Simulation summary

Compound, Symmetry, Theory, Result
MgCu2SiSe3Te, Cm, HSE06, volume of the conventional unit cell (Z = 2) 377.6 Å³
AuAsI4, C2, r²SCAN, volume of the conventional unit cell 483.5 Å³; number of atoms in the cell 12